| Formula | Symmetry | Functional | Remark | Result |
|---|---|---|---|---|
| Pt2Si2S5O | Cm, #8 | r2SCAN+rVV10 | - | cell volume V (20 atoms) 390.7 Å³ |
| La2NiO4 | Cmce, #64 | SevenNet-l3i5 (machine-learned potential) | not the ground state | cell volume V 390.1 Å³; number of formula units Z 4 |
| CoNi2 | P-3m1, #164 | GGA-PBEsol | - | cell volume V 31.15 Å³; number of atoms in the cell 3; volume per atom 10.38 Å³ |
| K4PuF10 | C2/m, #12 | r2SCAN+U | - | cell volume V (30 atoms) 521.1 Å³ |